DFT results

| crystal | space group | case | functional | change in net magnetic moment per vacancy [Bohr magnetons] |
|---|---|---|---|---|
| KAc2AsTe2 | P-3m1 | neutral Te vacancy | r2SCAN+rVV10 | 0.00 |
| CdBeSe2 | Pna21 | neutral Cd vacancy | r2SCAN meta-GGA | 0.00 |
| Cs9K3Fe2W4O24 | No. 164 | neutral V(O) | r2SCAN+U | 0.00 |
| Y2WMoO6 | No. 14 | neutral V(Mo) | r2SCAN+U | 0.00 |